Zr3S3Se2Te in Cm, +1.5% biaxial strain in the (001) plane, other dimensions held
functional: rVV10
remark: doubtful: the gap is so narrow that the bands may be crossed or inverted
calculated band gap: 0.1 eV

Sc3C2 in R-3m, at 15 GPa
functional: revTPSS
calculated band gap: 0.0 eV